Simulation summary

Q: What does r2SCAN give for LaAgGaAl2 (Imm2)?
A: The La 5d projected DOS at the Fermi level (states/eV per La atom) is 0.51, the La 4f projected DOS at the Fermi level (states/eV per La atom) is 0.057, the Ag 4d projected DOS at the Fermi level (states/eV per Ag atom) is 0.048, the Ga 4s projected DOS at the Fermi level (states/eV per Ga atom) is 0.013, the Ga 4p projected DOS at the Fermi level (states/eV per Ga atom) is 0.20 and the Al 3p projected DOS at the Fermi level (states/eV per Al atom) is 0.19.

Task: estimate the r2SCAN result for CeReB4 (Pbam).
Answer: Ce 5d projected DOS at the Fermi level (states/eV per Ce atom) 0.18, Ce 4f projected DOS at the Fermi level (states/eV per Ce atom) 0.91, Re 5d projected DOS at the Fermi level (states/eV per Re atom) 0.56 and B 2p projected DOS at the Fermi level (states/eV per B atom) 0.063

Q: What does r2SCAN give for CePa4O10 (I4/mmm)?
A: The Ce 5d projected DOS at the Fermi level (states/eV per Ce atom) is 0.15, the Ce 4f projected DOS at the Fermi level (states/eV per Ce atom) is 0.43, the Pa 6d projected DOS at the Fermi level (states/eV per Pa atom) is 0.17, the Pa 5f projected DOS at the Fermi level (states/eV per Pa atom) is 1.95 and the O 2p projected DOS at the Fermi level (states/eV per O atom) is 0.030.

Task: estimate the r2SCAN result for ordered Mg0.8Zn0.2Au (P4/mmm).
Answer: Au 5d projected DOS at the Fermi level (states/eV per Au atom) 0.048 and Zn 3d projected DOS at the Fermi level (states/eV per Zn atom) 0.004

Q: What does r2SCAN give for Au4Sn2BiSb (I4/mmm)?
A: The Sb 5p projected DOS at the Fermi level (states/eV per Sb atom) is 0.65.

Q: What does r2SCAN give for Pd7Au2 (P-31m)?
A: The Pd 4d projected DOS at the Fermi level (states/eV per Pd atom) is 1.23 and the Au 5d projected DOS at the Fermi level (states/eV per Au atom) is 0.26.

Task: estimate the r2SCAN result for HfTiGa2 (P4/mmm).
Answer: Hf 5d projected DOS at the Fermi level (states/eV per Hf atom) 0.63, Ti 3d projected DOS at the Fermi level (states/eV per Ti atom) 1.04, Ga 4s projected DOS at the Fermi level (states/eV per Ga atom) 0.027 and Ga 4p projected DOS at the Fermi level (states/eV per Ga atom) 0.17

Task: estimate the r2SCAN result for Y5Cu2Au3Al15 (I4mm).
Answer: Y 4d projected DOS at the Fermi level (states/eV per Y atom) 0.44, Cu 3d projected DOS at the Fermi level (states/eV per Cu atom) 0.049, Au 5d projected DOS at the Fermi level (states/eV per Au atom) 0.046 and Al 3p projected DOS at the Fermi level (states/eV per Al atom) 0.17

Q: What does r2SCAN give for La3Ru2Al3 (C2/m)?
A: The La 5d projected DOS at the Fermi level (states/eV per La atom) is 0.40, the La 4f projected DOS at the Fermi level (states/eV per La atom) is 0.073, the Ru 4d projected DOS at the Fermi level (states/eV per Ru atom) is 0.48 and the Al 3p projected DOS at the Fermi level (states/eV per Al atom) is 0.37.

Q: What does r2SCAN give for LaZn2Al (Amm2)?
A: The La 5d projected DOS at the Fermi level (states/eV per La atom) is 0.62, the La 4f projected DOS at the Fermi level (states/eV per La atom) is 0.059, the Zn 3d projected DOS at the Fermi level (states/eV per Zn atom) is 0.008 and the Al 3p projected DOS at the Fermi level (states/eV per Al atom) is 0.24.

Q: What does r2SCAN give for ScRhAuZn (I-4m2)?
A: The Sc 3d projected DOS at the Fermi level (states/eV per Sc atom) is 0.54, the Rh 4d projected DOS at the Fermi level (states/eV per Rh atom) is 0.20, the Au 5d projected DOS at the Fermi level (states/eV per Au atom) is 0.035 and the Zn 3d projected DOS at the Fermi level (states/eV per Zn atom) is 0.008.

Task: estimate the r2SCAN result for LaMg5Rh2 (Immm).
Answer: La 5d projected DOS at the Fermi level (states/eV per La atom) 0.78, La 4f projected DOS at the Fermi level (states/eV per La atom) 0.092 and Rh 4d projected DOS at the Fermi level (states/eV per Rh atom) 0.33

Q: What does r2SCAN give for Sc2Ru3Al (Cmmm)?
A: The Sc 3d projected DOS at the Fermi level (states/eV per Sc atom) is 0.30, the Ru 4d projected DOS at the Fermi level (states/eV per Ru atom) is 1.06 and the Al 3p projected DOS at the Fermi level (states/eV per Al atom) is 0.28.

Task: estimate the r2SCAN result for FePt3Cu (C2/c).
Answer: Fe 3d projected DOS at the Fermi level (states/eV per Fe atom) 0.77, Pt 5d projected DOS at the Fermi level (states/eV per Pt atom) 0.52 and Cu 3d projected DOS at the Fermi level (states/eV per Cu atom) 0.21

Q: What does r²SCAN+rVV10 give for In4GeS3 (Pmmn)?
A: The In 5s projected DOS at the Fermi level (states/eV per In atom) is 0.15, the In 5p projected DOS at the Fermi level (states/eV per In atom) is 0.11, the Ge 4s projected DOS at the Fermi level (states/eV per Ge atom) is 0.050, the Ge 4p projected DOS at the Fermi level (states/eV per Ge atom) is 0.11 and the S 3p projected DOS at the Fermi level (states/eV per S atom) is 0.081.

Task: estimate the r2SCAN result for Ni4GaGe3 (Cm).
Answer: Ni 3d projected DOS at the Fermi level (states/eV per Ni atom) 0.53, Ga 4s projected DOS at the Fermi level (states/eV per Ga atom) 0.040, Ga 4p projected DOS at the Fermi level (states/eV per Ga atom) 0.20, Ge 4s projected DOS at the Fermi level (states/eV per Ge atom) 0.047 and Ge 4p projected DOS at the Fermi level (states/eV per Ge atom) 0.30

Q: What does r2SCAN give for ScZnIn (P63mc)?
A: The Sc 3d projected DOS at the Fermi level (states/eV per Sc atom) is 0.37, the Zn 3d projected DOS at the Fermi level (states/eV per Zn atom) is 0.006, the In 5s projected DOS at the Fermi level (states/eV per In atom) is 0.004 and the In 5p projected DOS at the Fermi level (states/eV per In atom) is 0.097.

Q: What does r2SCAN give for PdPtAuIn (F-43m)?
A: The Pd 4d projected DOS at the Fermi level (states/eV per Pd atom) is 0.29, the Pt 5d projected DOS at the Fermi level (states/eV per Pt atom) is 0.33, the Au 5d projected DOS at the Fermi level (states/eV per Au atom) is 0.10, the In 5s projected DOS at the Fermi level (states/eV per In atom) is 0.068 and the In 5p projected DOS at the Fermi level (states/eV per In atom) is 0.40.

Q: What does r2SCAN give for Mn4NiPd5 (C2/m)?
A: The Mn 3d projected DOS at the Fermi level (states/eV per Mn atom) is 0.17, the Ni 3d projected DOS at the Fermi level (states/eV per Ni atom) is 0.78 and the Pd 4d projected DOS at the Fermi level (states/eV per Pd atom) is 0.20.

Q: What does r2SCAN give for Fe2RuGa (P4/mmm)?
A: The Fe 3d projected DOS at the Fermi level (states/eV per Fe atom) is 0.37, the Ru 4d projected DOS at the Fermi level (states/eV per Ru atom) is 0.77, the Ga 4s projected DOS at the Fermi level (states/eV per Ga atom) is 0.053 and the Ga 4p projected DOS at the Fermi level (states/eV per Ga atom) is 0.15.

Task: estimate the r²SCAN+rVV10 result for La6AuTe5 (C2/m).
Answer: La 5d projected DOS at the Fermi level (states/eV per La atom) 0.72, La 4f projected DOS at the Fermi level (states/eV per La atom) 0.12, Au 5d projected DOS at the Fermi level (states/eV per Au atom) 0.055, Te 5s projected DOS at the Fermi level (states/eV per Te atom) 0.005 and Te 5p projected DOS at the Fermi level (states/eV per Te atom) 0.077

Q: What does r2SCAN give for NiIr2Pd (R-3m)?
A: The Ni 3d projected DOS at the Fermi level (states/eV per Ni atom) is 0.79, the Ir 5d projected DOS at the Fermi level (states/eV per Ir atom) is 1.18 and the Pd 4d projected DOS at the Fermi level (states/eV per Pd atom) is 0.81.

Q: What does r²SCAN+rVV10 give for RbGdAgTe3 (Cmcm)?
A: The Ag 4d projected DOS at the Fermi level (states/eV per Ag atom) is 0.30, the Gd 5d projected DOS at the Fermi level (states/eV per Gd atom) is 0.17, the Gd 4f projected DOS at the Fermi level (states/eV per Gd atom) is 0.053, the Te 5s projected DOS at the Fermi level (states/eV per Te atom) is 0.004 and the Te 5p projected DOS at the Fermi level (states/eV per Te atom) is 1.03.

Q: What does r2SCAN give for Sr3Pd7Sb2 (P2/m)?
A: The Sr 4d projected DOS at the Fermi level (states/eV per Sr atom) is 0.28, the Pd 4d projected DOS at the Fermi level (states/eV per Pd atom) is 0.18, the Sb 5s projected DOS at the Fermi level (states/eV per Sb atom) is 0.060 and the Sb 5p projected DOS at the Fermi level (states/eV per Sb atom) is 0.46.